First-principles data

Crystal	Symmetry	System	Functional	Remark	Result
Gd2GaAlO6	P21/c	-	hybrid DFT (HSE06)	-	optical permittivity ε<sub>opt</sub> 4.01; frequency of the lowest Γ-point optical mode 95 cm⁻¹; highest Γ-point phonon frequency including LO–TO splitting 714 cm⁻¹
O6 Ta1 V2	Amm2	V 2p3/2 core level	hybrid DFT (HSE06)	-	E<sub>B</sub> measured from E<sub>VBM</sub> 511.58 eV
Hf3 Rh5	Pbam	-	DFT (r2SCAN)	-	elastic constant C<sub>11</sub> 324 GPa; elastic constant C<sub>12</sub> 137 GPa; elastic constant C<sub>13</sub> 160 GPa; elastic constant C<sub>22</sub> 317 GPa; elastic constant C<sub>23</sub> 185 GPa; elastic constant C<sub>33</sub> 280 GPa
hexagonal MgB<sub>2</sub>(10-11)/rock-salt NiO(100) junction, fit 2	-	-	r2SCAN+rVV10	-	shortest interfacial contact distance 1.49 Å; potential step due to the interface dipole -0.0795 eV
rutile titanium(IV) oxide	P4<sub>2</sub>/mnm	nearest-neighbor V<sub>O</sub>–Mg<sub>Ti</sub> pair	hybrid DFT (HSE06)	sensitive to the host's soft mode; the host may rearrange around Mg_Ti–v_O(+2)	(0/2+) level relative to the valence band maximum 0.57 eV; (0/2+) level's depth below the conduction band minimum 2.81 eV
MnFeCo3Ni3	C2/m	on the lattice of MnFePd3Ni3	DFT (PBEsol)	-	D(E) averaged from about 0.2 eV below to about 0.2 eV above E<sub>F</sub> 1.077 states/eV per atom; spin polarisation near the Fermi level -60.63 %; Hill shear modulus 56.96 GPa; aggregate Young's modulus Y (VRH) 141.6 GPa; maximum atom-resolved spin moment 3.274 μ_B; Hill-averaged Poisson ratio 0.243
Cu1 Mn1 O14 P4 Ra2	P1	-	r2SCAN+U	-	largest on-site spin moment (sphere-integrated) 4.15 μ_B
Ge4 Ir1 Pd3	C2/m	-	HSE12s	-	D(E) averaged from about 0.2 eV below to about 0.2 eV above E<sub>F</sub> 0.262 states/eV per atom
SrScAgTe3	C2/m	-	optPBE-vdW	-	harmonic mean of the directional hole effective masses 0.278 m₀; ΔE relative to P21/m 45.98 meV/atom
Cl6 Pu1 Rb3	P2<sub>1</sub>/c	-	r2SCAN+rVV10	-	site-projected magnetic moment of Pu 4.70 μ_B
tetragonal GeO<sub>2</sub>(100)/cubic PbTe(100) junction	-	-	r2SCAN+rVV10	-	work of separation per unit area 0.404 J m-2; shortest interfacial contact distance 2.84 Å; potential step due to the interface dipole 0.557 eV
Pt2PdAl	Fmmm	neutral Pt vacancy (12-fold site), 32-atom cell	DFT (r2SCAN)	-	D(E) averaged from about 0.4 eV below to about 0.4 eV above E<sub>F</sub> 0.550 states/eV per atom